r2SCAN shifted to the HSE06 gap run on Y2O6Se (I4_1/acd) finished: energy at which direct absorption first reaches 1 per micrometre = 5.22 eV, calculated E_onset − Eg = 0.47 eV, energy at which direct absorption first reaches 10 per micrometre = 5.73 eV, direct-transition absorption coefficient α(589 nm) = 0.00 per μm, η_max of an ideal 0.5 μm thick solar cell (direct transitions only) = 0.0 %